Calculated properties

1. rhombohedral AuScS2 (space group R-3m): G0W0 from r2SCAN (with r2SCAN's spin-orbit coupling added) calculated lowest direct energy gap at the G0W0 level including spin–orbit interaction 3.37 eV, smallest vertical gap minus band gap by single-shot GW including spin-orbit effects 0.94 eV
2. monoclinic AgCdGaTe3 (space group Cm): G0W0 from r2SCAN (with r2SCAN's spin-orbit coupling added) calculated lowest direct energy gap at the G0W0 level including spin–orbit interaction 0.73 eV, smallest vertical gap minus band gap by single-shot GW including spin-orbit effects 0.00 eV
3. tetragonal Na2CdSiO4 (space group I-42m): G0W0 from r2SCAN (with r2SCAN's spin-orbit coupling added) calculated lowest direct energy gap at the G0W0 level including spin–orbit interaction 5.58 eV, smallest vertical gap minus band gap by single-shot GW including spin-orbit effects 0.78 eV
4. orthorhombic lanthanum indate: G0W0 from r2SCAN (with r2SCAN's spin-orbit coupling added) calculated lowest direct energy gap at the G0W0 level including spin–orbit interaction 4.69 eV, smallest vertical gap minus band gap by single-shot GW including spin-orbit effects 0.00 eV
5. Ti(NO3)4 (space group P21/c): G0W0 from r2SCAN calculated lowest direct energy gap at the G0W0 level including spin–orbit interaction 6.11 eV, smallest vertical gap minus band gap by single-shot GW including spin-orbit effects 0.02 eV
6. cubic Sr8O7 (space group Fm-3m): G0W0 from r2SCAN (with r2SCAN's spin-orbit coupling added) calculated lowest direct energy gap at the G0W0 level including spin–orbit interaction 2.44 eV, smallest vertical gap minus band gap by single-shot GW including spin-orbit effects 0.65 eV
7. triclinic Na3LiTeO5 (space group P-1): G0W0 from r2SCAN (with r2SCAN's spin-orbit coupling added) calculated lowest direct energy gap at the G0W0 level including spin–orbit interaction 5.69 eV, smallest vertical gap minus band gap by single-shot GW including spin-orbit effects 0.11 eV
8. monoclinic LiTiO2F (space group C2/m): G0W0 from r2SCAN calculated lowest direct energy gap at the G0W0 level including spin–orbit interaction 6.06 eV, smallest vertical gap minus band gap by single-shot GW including spin-orbit effects 0.01 eV
9. ZnBe4Te5 (space group I-4): G0W0 from r2SCAN (with r2SCAN's spin-orbit coupling added) calculated lowest direct energy gap at the G0W0 level including spin–orbit interaction 3.69 eV, smallest vertical gap minus band gap by single-shot GW including spin-orbit effects 0.73 eV